First-principles data

1. FrInO2 [I-42d], (110) surface, 20.2 Å film: MS-PBEl (remark: doubtful: the cell may not be fully relaxed) E_vac − E_CBM 2.6 eV
2. orthorhombic NaNb3O8 [No. 72], (110)-oriented surface, terminated by O over O and 2 O, from the bulk band edges: HSE06 hybrid DFT E_vac − E_CBM 5.4 eV
3. orthorhombic BaHOBr [No. 62], (010)-oriented surface, 6.5 Å thick layer: GGA-PBEsol E_vac − E_CBM 1.6 eV
4. monoclinic C8H12MgN2O8 [No. 14], (001)-oriented surface, terminated by half a plane of O over H, 2 H, O, C, CHO, CH2N, MgC2O2, CH2N, CHO, C, O, 2 H, H, 2 O and H, from the bulk band edges: r²SCAN+rVV10 E_vac − E_CBM 2.6 eV
5. Sn3GeO5 [P21], (001) surface, ending in half a plane of Sn over Sn, from the bulk band edges: HSE06 hybrid DFT E_vac − E_CBM 2.6 eV
6. monoclinic SnGeSb4Te8 [No. 12], sheet, 1 monolayer: r2SCAN meta-GGA E_vac − E_CBM 4.2 eV
7. orthorhombic BaNd2NiO5 [No. 71], (010)-oriented surface, terminated by 2 O over BaNd2NiO, from the bulk band edges: r²SCAN+U (remark: 4f levels left out) E_vac − E_CBM 2.8 eV
8. tetragonal MgCdSi2As4 [No. 82], (101)-oriented surface, terminated by half a plane of As over Mg, from the bulk band edges: r2SCAN meta-GGA E_vac − E_CBM 3.3 eV
9. tetragonal BaSrCa2Sb2O [No. 107], (100)-oriented surface, 9.6 Å thick layer: r²SCAN+rVV10 E_vac − E_CBM 2.2 eV
10. cubic BaTiO3 [Pm-3m], (100) surface, ending in half a plane of TiO2 over BaO, from the bulk band edges: HSE06 hybrid DFT E_vac − E_CBM 3.5 eV; vs expt.: BaTiO3 (phase not stated): surface electron affinity = 3.82 eV (conduction band minimum relative to vacuum)
11. Ba3SrIrO6 [R-3c], (11-20) surface, ending in 2 Ba over 2 O, from the bulk band edges: r2SCAN meta-GGA E_vac − E_CBM 1.9 eV
12. monoclinic Tl2CS3 [No. 15], (110)-oriented surface, terminated by Tl over S, from the bulk band edges: HSE06 hybrid DFT E_vac − E_CBM 3.0 eV
13. orthorhombic AgInTeSe [No. 24], (101)-oriented surface, terminated by Ag over Se, from the bulk band edges: HSE06 hybrid DFT E_vac − E_CBM 4.7 eV
14. tetragonal Ag2MgSnSe4 [No. 82], (001)-oriented surface, terminated by half a plane of AgMg over 2 Se, from the bulk band edges: HSE06 hybrid DFT E_vac − E_CBM 5.2 eV
15. trigonal SrNiTeO6 [No. 149], (11-20)-oriented surface, 5.0 Å thick layer: HSE06 hybrid DFT E_vac − E_CBM 4.9 eV
16. cinnabar (HgS) [No. 154], (10-10)-oriented surface, terminated by half a plane of S over Hg, from the bulk band edges: r²SCAN+rVV10 E_vac − E_CBM 4.5 eV
17. pyrite-type PtP2, (100)-oriented surface, terminated by P over Pt, from the bulk band edges: r2SCAN meta-GGA E_vac − E_CBM 4.5 eV
18. tetragonal In2GaAs3 [No. 119], (100)-oriented surface, terminated by In2GaAs3 over In2GaAs3, from the bulk band edges: HSE06 hybrid DFT E_vac − E_CBM 4.6 eV
19. La2ZnTiO6 [P21/c], (010) surface, 5.6 Å film: GGA-PBEsol E_vac − E_CBM 2.0 eV
20. quadruple perovskite CaCu3Mn4O12, (310)-oriented surface, terminated by O over CuMn2 (out of Cu2Mn2) and O, from the bulk band edges: HSE06 hybrid DFT E_vac − E_CBM 4.9 eV
21. monoclinic Ca3HfZr2N6 [No. 12], (11-2)-oriented surface, terminated by 3 N over Ca3HfZr2, from the bulk band edges: r2SCAN meta-GGA E_vac − E_CBM 2.6 eV
22. 6H-ZnS [No. 186], (10-10)-oriented surface, terminated by ZnS over ZnS, from the bulk band edges: r2SCAN meta-GGA E_vac − E_CBM 3.9 eV; vs expt.: ZnS (zincblende, F-43m): surface electron affinity = 3.9 eV
23. K2PdBr4 [P4/mmm], (111) surface, ending in Br over K2PdBr2, from the bulk band edges: HSE06 hybrid DFT E_vac − E_CBM 4.4 eV
24. monoclinic Ca2MgMoO6 [No. 14], (001)-oriented surface, terminated by Ca2O2 over 2 O, from the bulk band edges: HSE06 hybrid DFT E_vac − E_CBM 2.1 eV